Computed values

When GeHfN2 [R-3m] is calculated with r2SCAN+rVV10, the volume of the unit cell (hexagonal axes) is 151.3 Å³ and the number of formula units Z is 3.
When SrGeS2O8 [R-3m] is calculated with DFT-HSE06, the volume of the unit cell (hexagonal axes) is 451.4 Å³ and the number of atoms in the cell is 36.
We ran DFT-r2SCAN on Mg4Rh3 [I4/mmm] and found that its volume of the unit cell is 219.1 Å³ and its number of atoms in the cell is 14.
We ran r2SCAN+rVV10 on Bi2O2(SO4) [C2/c] and found that its volume of the unit cell is 464.8 Å³ and its number of formula units Z is 4.
We ran DFT-r2SCAN on CaF2 [Fm-3m] and found that its volume of the unit cell (Z = 4) is 160.9 Å³ and its volume per atom is 13.41 Å³.
We ran DFT-PBEsol on GaAl3Sb4 [I-42m] and found that its volume of the unit cell is 466.6 Å³ and its number of formula units Z is 2.
We ran DFT-r2SCAN on Nb2OsB2 [P4/mnc] and found that its volume of the unit cell (Z = 4) is 238.8 Å³.
We ran r2SCAN+rVV10 on KTlBaPt2Ir4B7N7Te12 [P3] and found that its volume of the unit cell is 771.4 Å³ and its number of formula units Z is 1.
When Si4CSnGe2 [Cm] is calculated with MACE-MPA-0 (machine-learned potential), the volume of the unit cell is 316.9 Å³ and the number of formula units Z is 2.
We ran DFT-r2SCAN on CoCu5 [C2/m] and found that its volume of the unit cell (12 atoms) is 137.2 Å³.
We ran BLYP on TiCu2Sb [P4/mmm] and found that its volume of the unit cell (Z = 1) is 66.99 Å³ and its volume per atom is 16.75 Å³.
We ran DFT-PBEsol on CaZn2P2 [P-3m1] and found that its volume of the unit cell is 92.20 Å³ and its number of formula units Z is 1.
When cubic Laves phase CaPd2 is calculated with PET-OMAD-S (machine-learned potential), the volume of the unit cell is 440.0 Å³ and the number of formula units Z is 8.
We ran r2SCAN+rVV10 on Hf3CBi [Pm-3m] and found that its volume of the unit cell is 93.55 Å³, its number of atoms in the cell is 5 and its volume per atom is 18.71 Å³.
We ran SevenNet-l3i5 (machine-learned potential) on Sr4YSc7O16 [Pm] and found that its volume of the unit cell is 366.8 Å³ and its number of formula units Z is 1.
When CsZnSbBr4Cl2 [C2] is calculated with r2SCAN+D3(BJ), the volume of the unit cell is 646.4 Å³, the number of atoms in the cell is 18 and the volume per atom is 35.91 Å³.
We ran DFT-r2SCAN on InTaO4 [Cmc2_1] and found that its volume of the unit cell is 311.3 Å³, its number of atoms in the cell is 24 and its volume per atom is 12.97 Å³.
When Co4Ni [Immm] is calculated with r2SCAN+rVV10, the volume of the unit cell is 106.1 Å³ and the number of atoms in the cell is 10.
We ran DFT-PBEsol on SrSc2TiO6 [P4/mmm] and found that its volume of the unit cell (10 atoms) is 123.3 Å³.
When Ca6Sc15Th2HfO32 [Pm] is calculated with DFT-r2SCAN, the volume of the unit cell (56 atoms) is 672.0 Å³.
When MnCuCoAl [F-43m] is calculated with HSE12s, the volume of the unit cell (16 atoms) is 220.0 Å³.
When rock-salt SrTe [Fm-3m] is calculated with DFT-PBE, the volume of the unit cell is 303.9 Å³ and the number of formula units Z is 4.
When Mg4In3H2 [I4/mmm] is calculated with DFT-PBEsol, the volume of the unit cell (Z = 2) is 321.1 Å³.
When BaCaSn [P4/nmm] is calculated with DFT-r2SCAN, the volume of the unit cell is 233.9 Å³ and the number of atoms in the cell is 6.
We ran DFT-PBE on monoclinic CoGe [C2/m] and found that its volume of the unit cell is 214.8 Å³ and its number of atoms in the cell is 16.
When PtRu3Ni2Si3 [Amm2] is calculated with DFT-PBEsol, the volume of the unit cell (18 atoms) is 223.9 Å³.
When FeRu3Zn2Ge2 [I4mm] is calculated with MACE-MPA-0 (machine-learned potential), the volume of the unit cell (Z = 2) is 218.5 Å³.
We ran DFT-r2SCAN on CeU2S5 [Pna2_1] and found that its volume of the unit cell (32 atoms) is 728.3 Å³.
We ran MACE-MPA-0+D3(BJ) (machine-learned potential) on CuNbO3 [R-3c] and found that its volume of the unit cell (hexagonal axes, Z = 6) is 340.8 Å³.
We ran DFT-PBEsol on CrMo2CN2 [P-6m2] and found that its volume of the unit cell (6 atoms) is 56.03 Å³ and its volume per atom is 9.339 Å³.
We ran DFT-PBEsol on MgZn2-type ZrRu2 and found that its volume of the unit cell is 192.4 Å³ and its number of formula units Z is 4.
We ran DFT-r2SCAN on Fe2Co2Al7 [R-3m] and found that its volume of the unit cell (hexagonal axes, Z = 3) is 491.7 Å³.